We ran G0W0 from r2SCAN on F6O11Tc4 in P-1, no. 2 (gap: G0W0, wavelength: 589, thickness: 500) and found that its theoretical G₀W₀ quasiparticle gap to which the spectrum is aligned is 3.69 eV.